DFT results

| compound | space group | functional | result |
|---|---|---|---|
| tantalum dioxide (TaO2) | I4_1/a, #88 | r²SCAN | shortest Ta–O bond length 1.95 Å |
| Ca3RhGa3 | C2/m, #12 | r²SCAN | shortest Rh–Ga bond length 2.49 Å; shortest Ga–Ga distance 2.57 Å; shortest Ca–Ga bond length 3.05 Å; shortest Ca–Rh bond length 3.12 Å |